Computed values

With r2SCAN meta-GGA, we obtain for LiFeP in P4/nmm a plasma frequency ωp of 1.21 eV, a root mean square (RMS) electron velocity on the Fermi surface of 2.62 ×10⁵ m/s, a ρλ of 95.6 ×10⁻¹⁶ Ω m², a min. plasma freq. of 1.07 eV, a largest principal value of ωp of 1.28 eV and a resistivity–mean free path product along the best axis of 82.1 ×10⁻¹⁶ Ω m².
Calculations on SrMg4Ga2 in Cmmm with r2SCAN meta-GGA yield a plasma frequency ωp of 5.47 eV, a root mean square (RMS) electron velocity on the Fermi surface of 8.36 ×10⁵ m/s, a ρλ of 14.3 ×10⁻¹⁶ Ω m², a min. plasma freq. of 5.02 eV, a largest principal value of ωp of 5.99 eV and a resistivity–mean free path product along the best axis of 12.5 ×10⁻¹⁶ Ω m².